Computed values

Nb<sub>5</sub>HfC<sub>5</sub> [#12] by DFT-r2SCAN => magnetic moment 0.0 μB per atom
CoLaSrH<sub>6</sub> [#216] by PET-OMat-S (machine-learned potential) => G<sub>VRH</sub> 32.31 GPa, VRH Young's modulus 82.55 GPa, elastic tensor component C<sub>11</sub> 116.4 GPa, elastic tensor component C<sub>12</sub> 34.48 GPa, elastic tensor component C<sub>44</sub> 27.56 GPa, Poisson's ratio (Hill) 0.277
RhPdLiO<sub>4</sub> [#74] by DFT-r2SCAN => Li–O nearest-neighbor distance 2.00 Å, Pd–O nearest-neighbor distance 2.01 Å, Rh–O nearest-neighbor distance 2.04 Å
Ti<sub>2</sub>ZrBa<sub>3</sub>O<sub>9</sub> [#164], p-type carriers by HSE06 + SOC => maximum PF/τ at 300 K 36 ×10¹⁰ W/(m K² s), maximum PF/τ at 600 K 61 ×10¹⁰ W/(m K² s), maximum PF/τ at 900 K 74 ×10¹⁰ W/(m K² s)
Sn<sub>3</sub>NiBa [#107] by DFT-r2SCAN => rms atomic displacement of barium per Cartesian direction at 0 K 0.039 Å, rms atomic displacement of nickel per Cartesian direction at 0 K 0.046 Å, rms atomic displacement of tin per Cartesian direction at 0 K 0.039 Å
weberite-type TaDy<sub>3</sub>O<sub>7</sub> [#20] by DFT-r2SCAN => Ta–O nearest-neighbor distance 1.92 Å, Dy–O nearest-neighbor distance 2.21 Å
roquesite (copper indium disulfide) by AM05 => longitudinal sound velocity 4.77 km/s, transverse sound velocity v<sub>t</sub> 2.40 km/s, Debye characteristic temperature 287 K [measured: Debye temperature 264 K (bulk)]
Ga<sub>4</sub>MgO<sub>7</sub> [#15] by DFT-r2SCAN => α<sub>e</sub> 2.25, polaron binding energy E<sub>pol</sub> (electron) 117 meV, polaron mass for electrons 0.51 m₀, Fröhlich polaron coupling constant for holes 5.72, mean energy of the longitudinal polar phonons 51 meV
Ba<sub>4</sub>PCl<sub>5</sub> [#71] by r²SCAN+rVV10 => E<sub>hull</sub> 53 meV atom⁻¹, E<sub>coh</sub> 4.47 eV per atom, mass per unit volume 3.57 g/cc
ZnSr<sub>2</sub>O<sub>3</sub> [#62] by DFT-HSE06 => lowest zone-center optical phonon frequency (negative if imaginary) 56.45 1/cm
UGd<sub>2</sub>S<sub>5</sub> [#62], (001) surface, top layer S, then S and 2 S by DFT-r2SCAN => S surface-atom displacement along the outward normal, referenced to the slab center -0.09 Å
ordered EuS<sub>0.5</sub>Te<sub>0.5</sub> [#123], +3% uniaxial strain along [100], other dimensions held by DFT-HSE06 => magnetic moment 3.5 μB per atom
ThHf2N4 [Pnma], temperature: 300 by Boltzmann equation in the hybrid HSE06 => HSE06-BTE average phonon linewidth normalized by frequency at 300 K 2.14 %, coherence (tunnelling) conductivity normalised to total κ<sub>L</sub> at 300 K (HSE06 + BTE) 7.28 %
K2CdGeSe4 [I-4], (100) surface, 11.3 Å film by r²SCAN+rVV10 => surface electron affinity χ 3.7 eV
La<sub>3</sub>Ca<sub>2</sub>Sb<sub>3</sub>O<sub>14</sub> [#166] by DFT-r2SCAN => average Bader charge of Ca 1.61 e, average Bader charge of La 2.18 e, average Bader charge of Sb 3.06 e, average Bader charge of O -1.35 e
La3NbO7 [Cmcm] by DFT-r2SCAN => E<sub>hull</sub> 0.0 meV atom⁻¹, E<sub>coh</sub> 7.04 eV per atom, mass per unit volume 6.27 g/cc
AlSi<sub>12</sub>C<sub>12</sub>NH [#164] by r²SCAN+rVV10 => calculated VBM–CBM gap 0.6 eV
ordered Mg<sub>0.5</sub>Cd<sub>0.5</sub>Te [#160], fluorine incorporated on the tellurium sublattice, site 3a at 0 0 0.37 by r²SCAN+rVV10 with HSE06 band edges => transition level (−1/+1) above E<sub>v</sub> 1.50 eV, transition level (−1/+1) below E<sub>c</sub> 0.72 eV
Li<sub>2</sub>TeO<sub>4</sub> (lithium tellurate) [#91], at 300 K by DFT-r2SCAN => lattice thermal conductivity κ<sub>L</sub> 4.1 W m⁻¹ K⁻¹, isotopically pure lattice thermal conductivity 4.2 W m⁻¹ K⁻¹, κ<sub>ph</sub> with boundary scattering for 100 nm grains 2.8 W m⁻¹ K⁻¹, lattice thermal diffusivity α<sub>L</sub> 1.5 mm²/s, constant-volume volumetric heat capacity ρc_v 2.77 MJ/(m³ K), heat-capacity-weighted relative anharmonic linewidth (% of phonon frequency) 2.8
KVP2S7 [C2], at 300 K by DFT-r2SCAN => phonon frequency at which cumulative κ<sub>lat</sub> reaches 50% of the total 59 1/cm, phonon frequency at which cumulative κ<sub>lat</sub> reaches 90% of the total 262 1/cm
Cs4RbPu3O12 [I4/mmm] by r²SCAN+U => mean atomic volume 18 Å³ per atom
Bi<sub>6</sub>CdO<sub>20</sub>P<sub>4</sub> [#2] by DFT-r2SCAN => average Bader charge of Bi 2.06 e, average Bader charge of Cd 1.44 e, average Bader charge of P 3.86 e, average Bader charge of O -1.46 e
RbCs<sub>2</sub>Ge<sub>2</sub>Br<sub>7</sub> [#12], rubidium vacancy, in equilibrium with the phases into which the crystal would decompose by r²SCAN+rVV10 with HSE06 band edges => defect formation energy of the 0 charge state for E<sub>F</sub> at the valence band edge 0.96 eV, defect formation energy of the -1 charge state for E<sub>F</sub> at the valence band edge 0.97 eV
MoBa<sub>3</sub>O<sub>6</sub> [#12] by PET-MAD-S 1.6 (machine-learned potential) => incompressibility 98 GPa